DFT results

r²SCAN+U+rVV10 run on Rb4LiMn3Br12 (Im-3m) finished: E_form = -1.5 eV/atom